Simulation summary

1. Pt6MoTa (space group P-6m2): DFT-HSE06 density of states N(E) averaged over approximately EF ± 0.2 eV 0.397 states/eV per atom
2. Sc4As3S (space group Cmmm), (001) biaxial strain, ε = -1%: MS-PBEl density of states N(E) averaged over approximately EF ± 0.2 eV 0.221 states/eV per atom
3. PdGe2 (space group Pnnm): DFT-PBEsol density of states N(E) averaged over approximately EF ± 0.2 eV 0.342 states/eV per atom, free-carrier plasma energy averaged over all directions 5.217 eV, ⟨ρλ⟩ (orientational average) 13.69 10⁻¹⁶ Ω m²
4. Sc2ZnAl3 (space group R-3m): HISS density of states N(E) averaged over approximately EF ± 0.2 eV 0.510 states/eV per atom
5. AlPd2Pt (space group Fmmm): DFT-PBEsol density of states N(E) averaged over approximately EF ± 0.2 eV 0.568 states/eV per atom
6. MoCo2IrSi5 (space group Cm): DFT (LDA) density of states N(E) averaged over approximately EF ± 0.2 eV 0.329 states/eV per atom
7. Sc2PdAu (space group Fm-3m): DFT-HSE06 density of states N(E) averaged over approximately EF ± 0.2 eV 0.528 states/eV per atom, mean carrier speed at the Fermi energy 7.274 10⁵ m/s
8. Rh3Pu (space group Pm-3m), (110) biaxial strain, ε∥ = +3%, ε⊥ = 0: LAK density of states N(E) averaged over approximately EF ± 0.2 eV 4.447 states/eV per atom, mean carrier speed at the Fermi energy 1.003 10⁵ m/s
9. Ge3Si4C3 (space group R3m), at the lattice parameters of Sn3Si4C3: WC (remark: doubtful) density of states N(E) averaged over approximately EF ± 0.2 eV 0.110 states/eV per atom
10. Cu3SbSe4 (space group P-43m), on the lattice of Cu3AsSe4: DFT-r2SCAN density of states N(E) averaged over approximately EF ± 0.2 eV 0.248 states/eV per atom
11. Hf2TaSi2 (space group P4/mbm): DFT (LDA) density of states N(E) averaged over approximately EF ± 0.2 eV 0.386 states/eV per atom
12. Mo2SnS6 (space group P-3m1), on the lattice of Hf2SnS6: mBEEF density of states N(E) averaged over approximately EF ± 0.2 eV 0.621 states/eV per atom, degree of spin polarisation around EF 15.69 %, highest spin magnetic moment among all atomic sites 0.423 μ_B
13. AlNiCoRu, film, in (100) orientation,, thickness ~7 Å, Ti replacing the outermost Al atoms: DFT-PBEsol density of states N(E) averaged over approximately EF ± 0.2 eV 1.376 states/eV per atom, degree of spin polarisation around EF -35.57 %, highest spin magnetic moment among all atomic sites 1.523 μ_B
14. FeYO3 (space group R-3c): vdW-DF-C09 density of states N(E) averaged over approximately EF ± 0.2 eV 0.746 states/eV per atom, degree of spin polarisation around EF -56.18 %, highest spin magnetic moment among all atomic sites 2.962 μ_B
15. MnB4 (space group Immm), -1.2% biaxial strain in the (100) plane: DFT-r2SCAN density of states N(E) averaged over approximately EF ± 0.2 eV 0.098 states/eV per atom, degree of spin polarisation around EF -23.99 %, highest spin magnetic moment among all atomic sites 0.706 μ_B, E(ε) − E(0) 5.468 meV atom⁻¹, mean in-plane normal stress in the tension-positive convention -9.997 GPa
16. Ti2AlC MAX phase (space group P63/mmc), +4.5% biaxial strain in the (10-10) plane, other dimensions held: AM05 density of states N(E) averaged over approximately EF ± 0.2 eV 0.364 states/eV per atom
17. Fe5V4Nb (space group P4/mmm): MS1 density of states N(E) averaged over approximately EF ± 0.2 eV 0.825 states/eV per atom, degree of spin polarisation around EF 35.94 %, highest spin magnetic moment among all atomic sites 1.368 μ_B
18. Ru2Ni (space group P-62m): DFT-HSE06 density of states N(E) averaged over approximately EF ± 0.2 eV 0.856 states/eV per atom
19. NbWMo2 (space group Fm-3m): mBEEF density of states N(E) averaged over approximately EF ± 0.2 eV 0.507 states/eV per atom, mean carrier speed at the Fermi energy 7.061 10⁵ m/s
20. Pd8Cu (space group I4/mmm): DFT (LDA) density of states N(E) averaged over approximately EF ± 0.2 eV 1.687 states/eV per atom
21. AlLa3O (space group Pm-3m), applied [110]–[001] shear of +3.38%: DFT-r2SCAN density of states N(E) averaged over approximately EF ± 0.2 eV 0.595 states/eV per atom, E(ε) − E(0) 3.023 meV atom⁻¹, τ 1.182 GPa
22. AlWNb (space group I4mm), at the lattice parameters of VWAl: DFT (LDA) density of states N(E) averaged over approximately EF ± 0.2 eV 0.550 states/eV per atom, mean carrier speed at the Fermi energy 4.213 10⁵ m/s
23. HgTi (space group Pmma), at the lattice parameters of TiAu: MS-B86bl density of states N(E) averaged over approximately EF ± 0.2 eV 1.109 states/eV per atom, mean carrier speed at the Fermi energy 2.324 10⁵ m/s
24. MoVS2Se2 (space group R3m), (0001) biaxial strain, ε = -2.4%: BEEF-vdW density of states N(E) averaged over approximately EF ± 0.2 eV 0.215 states/eV per atom, degree of spin polarisation around EF -38.30 %, highest spin magnetic moment among all atomic sites 0.778 μ_B